When CrN (chromium nitride) (space group I4/mmm, tetragonal) is calculated with SCAN+rVV10, the highest spin moment of any atom is 2.616 μ_B. Measurements on CrN (phase not stated) find an ordered moment of 2.36 μB (for Cr, 4.2 K, low-temperature distorted phase, neutron diffraction).
We ran DFT-PBEsol on the (100) facet of β-RbCrCl3 (6.0 Å film) (remark: not the ground state) and found that its highest spin moment of any atom is 3.490 μ_B.
When CoFCl (space group P2_1/m, monoclinic) (spins up-up-down-down) is calculated with TASK, the highest spin moment of any atom is 2.685 μ_B.
We ran hybrid DFT (HSE06) on BaVO3 (barium vanadium oxide) (space group P2_1/m, monoclinic) and found that its highest spin moment of any atom is 0.990 μ_B.
We ran r²SCAN+SOC on Sr2RuRhO6 (strontium ruthenium rhodium oxide) (space group R-3, rhombohedral) and found that its highest spin moment of any atom is 1.836 μ_B and its largest magnitude of the atomic orbital moment μ_L is 0.020 μ_B.
We ran TM on Ga2CrTeO8 (space group Cmmm, orthorhombic) (+2.4% biaxial strain in the (001) plane) (remark: doubtful: the cell isn't fully relaxed) and found that its highest spin moment of any atom is 1.980 μ_B, its strain energy is 12.41 meV per atom and its average in-plane stress (tensile positive) is 7.847 GPa.
We ran EV93 on KLiMnCl6 (space group P312) and found that its highest spin moment of any atom is 2.955 μ_B.
When MnGeS4 (space group C2/m, monoclinic) is calculated with hybrid DFT (HSE06), the highest spin moment of any atom is 3.380 μ_B.